Calculated properties

Calculations on tetragonal Sc4SiSe3 (space group I4/mmm) with DFT-r2SCAN yield a shear modulus of 55.9 GPa, a Young's modulus of 138 GPa, a Poisson ratio of 0.23, a density of 4.52 g/cm³, a hydrostatic bulk modulus of 84.7 GPa and a universal anisotropy index of 0.54. With DFT-r2SCAN, we obtain for monoclinic LiUO2(BO3) (space group P2_1/c) (at 600 K) a median free path (heat carriers) of 14 nm, a median speed (heat carriers) of 2.3 km/s and a median lifetime (heat carriers) of 4.8 ps. Calculations on rhombohedral NaLaIn2Cl6 (space group R3) with DFT-PBEsol yield a static dielectric constant of 14.2. With r2SCAN0, we obtain for monoclinic Sr3Y8CrF32 (space group Cm) a formation energy of -4.40 eV/atom. Calculations on the (011) surface of parakeldyshite (Na2ZrSi2O7) (outermost layer Na, subsurface O) with DFT-r2SCAN yield a theoretical gap at face of 3.57 eV. With DFT-r2SCAN, we obtain for BaAgB3S6 (space group Cc) a largest shear thickness coupling k2 of 1.6 %, a largest clamped film e31f of 0.22 C/m² and a largest harvesting figure of 0.72 GPa. Calculations on triclinic C22H24N4O8 (space group P-1) with r2SCAN+rVV10 yield an electrons per atom (filled shells, C 2p) of 2.6, a band centre from the valence band top (filled shells, C 2p) of -5.40 eV, an electrons per atom (filled shells, H 1s) of 0.6, a band centre from the valence band top (filled shells, H 1s) of -5.52 eV, an electrons per atom (filled shells, O 2p) of 4.7 and a band centre from the valence band top (filled shells, O 2p) of -2.92 eV. Calculations on tetragonal Pd9Si2Sb (space group P4/mmm) with DFT-r2SCAN yield a mean Bader basin volume (Pd) of 15.2 Å³, a mean Bader basin volume (Si) of 12.6 Å³ and a mean Bader basin volume (Sb) of 16.8 Å³. Calculations on rhombohedral YSc(BO3)2 (space group R-3) with DFT-r2SCAN (remark: without LO-TO splitting) yield a highest zone-center phonon frequency of 1241 cm-1. Calculations on monoclinic Ca2Pt2Ge (space group C2/c) with DFT-r2SCAN yield a mean Bader basin volume (Ca) of 13.8 Å³, a mean Bader basin volume (Pt) of 27.7 Å³ and a mean Bader basin volume (Ge) of 22.2 Å³. Calculations on RbSrBr2Cl (space group Cmcm) with r2SCAN+rVV10 yield an electron density of states mass of 0.43 m_e, an effective density of conduction states at 300 K of 7e+18 per cm³, a distance to the next conduction band of 0.37 eV, a hole mass of 3.2 m_e, a hole density of states mass of 2.6 m_e and an effective density of valence states at 300 K of 1e+20 per cm³. Calculations on orthorhombic LiNH2SO3 (space group Pca2_1) with r2SCAN shifted to the HSE06 gap yield an onset of direct absorption at 1 per μm of 8.03 eV, a theoretical onset above band gap of 0.57 eV, an onset of direct absorption at 10 per μm of 9.36 eV, a direct absorption at 589 nm of 0.00 per μm and an efficiency of an ideal solar cell 0.5 μm thick by direct absorption of 0.0 %. With DFT-r2SCAN, we obtain for Sr3PtAg (space group P21/c) a field gradient Vzz (Ag) of -5.36 ×10²¹ V/m² and a field gradient's asymmetry (Ag) of 0.38. With DFT-r2SCAN, we obtain for the (100) surface of orthorhombic Ti3Ga (space group Pmmn) (9.2 Å film) a work function of 4.35 eV. With r2SCAN shifted to the HSE06 gap, we obtain for orthorhombic Ag2ClF (space group Cmce) a refractive index at long wavelengths of 1.95, an electronic permittivity of 3.81, a refractive index at 589 nm of 2.02, a birefringence at long wavelengths of 0.019, a birefringence at 589 nm of 0.026 and an onset of direct absorption at 1 per μm of 2.92 eV. With DFT-r2SCAN, we obtain for orthorhombic Li2BaPH (space group Cmcm) a field gradient Vzz (Li) of 0.108 ×10²¹ V/m², a field gradient's asymmetry (Li) of 0.38, a quadrupole coupling size (Li) of 0.104 MHz, a highest NQR line (Li) of 0.053 MHz, a field gradient Vzz (Ba) of 15.6 ×10²¹ V/m² and a field gradient's asymmetry (Ba) of 0.62. Calculations on MgPH (space group C2) with r2SCAN shifted to the HSE06 gap yield an onset of direct absorption at 1 per μm of 3.32 eV, a theoretical onset above band gap of 0.47 eV, an onset of direct absorption at 10 per μm of 3.76 eV, a direct absorption at 589 nm of 0.00 per μm and an efficiency of an ideal solar cell 0.5 μm thick by direct absorption of 1.8 %. With DFT-HSE06, we obtain for the tellurium self-interstitial in chalcopyrite silver indium telluride a transition level above valence band (+1/0) of 0.12 eV and a transition level below conduction band (+1/0) of 0.87 eV. Calculations on orthorhombic YBi2F11 (space group Ibam) with DFT-r2SCAN yield a mean Bader basin volume (Y) of 12.0 Å³, a mean Bader basin volume (Bi) of 13.9 Å³ and a mean Bader basin volume (F) of 15.2 Å³. Calculations on the (11-20) surface of trigonal Li2UN2 (space group P-3m1) (3.4 Å film) with DFT-HSE06 (remark: doubtful) yield a theoretical band gap of 0.32 eV. With DFT-HSE06, we obtain for tetragonal Ca4S3Se (space group P4/mmm) (at 1.5 GPa) a volume of 23.3 Å³/atom. With r2SCAN+rVV10, we obtain for triclinic C16H20MnN6O8 (space group P-1) an elastic constant (C45) of -7.6 GPa, an elastic constant (C46) of -1.3 GPa and an elastic constant (C56) of 1.2 GPa. Calculations on holes in Mg2Ga2S5 (space group P-3m1) with HSE06 with spin–orbit coupling yield a Seebeck coefficient at 600 K (doping 1e+18 per cm³) of 706 μV/K, a Seebeck coefficient at 600 K (doping 1e+19 per cm³) of 508 μV/K, a Seebeck coefficient at 600 K (doping 1e+20 per cm³) of 310 μV/K and a Seebeck coefficient at 600 K (doping 1e+21 per cm³) of 110 μV/K. With DFT-r2SCAN, we obtain for cubic Fr3ZnF6 (space group Fm-3m) a site moments (Zn) of 0.25 μB and a site moments (F) of 0.12 μB. Calculations on tetragonal Y2FeIn8 (space group P4/mmm) with DFT-r2SCAN yield a states at the Fermi level per eV per atom of its element (Y 4d) of 0.42, a states at the Fermi level per eV per atom of its element (Fe 3d) of 0.84, a states at the Fermi level per eV per atom of its element (In 5s) of 0.063 and a states at the Fermi level per eV per atom of its element (In 5p) of 0.19. With r2SCAN and r2SCAN+rVV10, we obtain for orthorhombic Sr3CaS4 (space group Cmmm) a highest polar longitudinal frequency of 310 cm-1. Calculations on monoclinic AgSnO(AsO4) (space group C2/c) with DFT-r2SCAN yield an elastic constant (C11) of 117 GPa, an elastic constant (C12) of 76.4 GPa, an elastic constant (C13) of 58.7 GPa, an elastic constant (C22) of 228 GPa, an elastic constant (C23) of 84.1 GPa and an elastic constant (C33) of 182 GPa. Calculations on triclinic Sr13Ni2 (space group P-1) with DFT-r2SCAN yield a volume of 48.8 Å³/atom. With DFT-r2SCAN, we obtain for M-fergusonite lutetium niobate (+2.4% uniaxial strain along [100], other dimensions held) (remark: without LO-TO splitting) a highest zone-center phonon frequency of 796 cm-1. With r2SCAN with spin–orbit coupling, we obtain for holes in delafossite copper gallium oxide (remark: The undoped crystal's own electrons and holes change the coefficient by 10 μV/K or more up to 10¹⁸ per cm³ at 900 K, and the second set's often at heavier doping and lower temperature too. Those values hang on the gap, and on giving electrons and holes the same relaxation time. r2SCAN usually makes a gap too narrow. HSE06 gives these bands a gap of 2.43 eV) a Seebeck coefficient at 900 K (doping 1e+18 per cm³) of 795 μV/K, a Seebeck coefficient at 900 K (doping 1e+19 per cm³) of 678 μV/K, a Seebeck coefficient at 900 K (doping 1e+20 per cm³) of 481 μV/K and a Seebeck coefficient at 900 K (doping 1e+21 per cm³) of 281 μV/K. Calculations on tetragonal Nb2Fe5AlB2 (space group P4/mbm) with DFT-r2SCAN yield a net magnetic moment of 0.09 μB/atom. Calculations on monoclinic SrCuScS3 (space group P2_1/m) with DFT-r2SCAN yield an electron density of states mass of 1.1 m_e, an effective density of conduction states at 300 K of 2.8e+19 per cm³, a distance to the next conduction band of 0.45 eV, a hole mass of 1.3 m_e, a hole density of states mass of 2.8 m_e and an effective density of valence states at 300 K of 1.2e+20 per cm³.